{"formula": "Rh₃PdZn₄", "sg": "I4/mmm, #139", "xc": "r2SCAN", "energy width ΔE of the hyperbolic window [eV]": 0.00, "average interband dielectric loss factor ε″ over the 800–2500 nm band": 21}
{"formula": "CaAu2Zn6", "sg": "P4/mmm", "xc": "r2SCAN", "energy width ΔE of the hyperbolic window [eV]": 0.00, "average interband dielectric loss factor ε″ over the 800–2500 nm band": 47}
{"formula": "BaPdGa", "sg": "C2/m", "xc": "r2SCAN", "energy width ΔE of the hyperbolic window [eV]": 0.00, "average interband dielectric loss factor ε″ over the 800–2500 nm band": 30}
{"formula": "NiPdAl2", "sg": "P4/mmm", "xc": "r2SCAN", "energy width ΔE of the hyperbolic window [eV]": 0.00, "average interband dielectric loss factor ε″ over the 800–2500 nm band": 6.3}
{"formula": "Zr₆Ir₅Pd", "sg": "P2/m, #10", "xc": "r2SCAN", "energy width ΔE of the hyperbolic window [eV]": 0.00, "average interband dielectric loss factor ε″ over the 800–2500 nm band": 41}
{"formula": "La₃Cu₂Zn", "sg": "Cmmm, #65", "xc": "r2SCAN", "energy width ΔE of the hyperbolic window [eV]": 0.00, "average interband dielectric loss factor ε″ over the 800–2500 nm band": 29}
{"formula": "Zr₄Ta₃", "sg": "P6/mmm, #191", "xc": "r2SCAN", "energy width ΔE of the hyperbolic window [eV]": 0.00, "average interband dielectric loss factor ε″ over the 800–2500 nm band": 58}
{"formula": "Sc₃PdAg₂", "sg": "P4/mmm, #123", "xc": "r2SCAN", "energy width ΔE of the hyperbolic window [eV]": 0.00, "average interband dielectric loss factor ε″ over the 800–2500 nm band": 14}
{"formula": "Ba3PdCu", "sg": "P21/m", "xc": "r2SCAN", "energy width ΔE of the hyperbolic window [eV]": 0.00, "average interband dielectric loss factor ε″ over the 800–2500 nm band": 30}
{"formula": "Ca2Pd2Zn", "sg": "C2/c", "xc": "r2SCAN", "energy width ΔE of the hyperbolic window [eV]": 0.00, "average interband dielectric loss factor ε″ over the 800–2500 nm band": 30}
{"formula": "La₂Ni₂Ga", "sg": "Cmmm, #65", "xc": "r2SCAN", "energy width ΔE of the hyperbolic window [eV]": 0.00, "average interband dielectric loss factor ε″ over the 800–2500 nm band": 40}
{"formula": "Mg₅Ga", "sg": "Amm2, #38", "xc": "r2SCAN", "energy width ΔE of the hyperbolic window [eV]": 0.00, "average interband dielectric loss factor ε″ over the 800–2500 nm band": 83}
{"formula": "Ni₅Al₃Ge₂", "sg": "Cmcm, #63", "xc": "r2SCAN", "energy width ΔE of the hyperbolic window [eV]": 0.00, "average interband dielectric loss factor ε″ over the 800–2500 nm band": 30}
{"formula": "BaAg3Ga2", "sg": "C2/m", "xc": "r2SCAN", "energy width ΔE of the hyperbolic window [eV]": 0.00, "average interband dielectric loss factor ε″ over the 800–2500 nm band": 44}
{"formula": "Cu3AgZn2", "sg": "C2/m", "xc": "r2SCAN", "energy width ΔE of the hyperbolic window [eV]": 0.00, "average interband dielectric loss factor ε″ over the 800–2500 nm band": 25}
{"formula": "Sr₂Ca₂Mg", "sg": "I4/mmm, #139", "xc": "r2SCAN", "energy width ΔE of the hyperbolic window [eV]": 0.00, "average interband dielectric loss factor ε″ over the 800–2500 nm band": 24}
{"formula": "NiCu", "sg": "R-3m", "xc": "r2SCAN", "energy width ΔE of the hyperbolic window [eV]": 0.00, "average interband dielectric loss factor ε″ over the 800–2500 nm band": 49}
{"formula": "Y3IrPt2Zn3", "sg": "P-62m", "xc": "r2SCAN", "energy width ΔE of the hyperbolic window [eV]": 0.00, "average interband dielectric loss factor ε″ over the 800–2500 nm band": 44}
{"formula": "SrAg₂O₃", "sg": "Pmmn, #59", "xc": "r2SCAN", "energy width ΔE of the hyperbolic window [eV]": 2.52, "average interband dielectric loss factor ε″ over the 800–2500 nm band": 0.20}
{"formula": "Y₆Sb₃AsS₂", "sg": "C2/m, #12", "xc": "r²SCAN+rVV10", "energy width ΔE of the hyperbolic window [eV]": 0.00, "average interband dielectric loss factor ε″ over the 800–2500 nm band": 2.6}
{"formula": "La₃Cu₄Au₂", "sg": "C2/m, #12", "xc": "r2SCAN", "energy width ΔE of the hyperbolic window [eV]": 0.00, "average interband dielectric loss factor ε″ over the 800–2500 nm band": 42}
{"formula": "SrPd₆Ag₆", "sg": "Immm, #71", "xc": "r2SCAN", "energy width ΔE of the hyperbolic window [eV]": 0.00, "average interband dielectric loss factor ε″ over the 800–2500 nm band": 35}
{"formula": "CaZnGa3", "sg": "I4mm", "xc": "r2SCAN", "energy width ΔE of the hyperbolic window [eV]": 0.23, "average interband dielectric loss factor ε″ over the 800–2500 nm band": 17}
{"formula": "La₂Pt₄SnGe₃", "sg": "P-4m2, #115", "xc": "r2SCAN", "energy width ΔE of the hyperbolic window [eV]": 0.00, "average interband dielectric loss factor ε″ over the 800–2500 nm band": 29}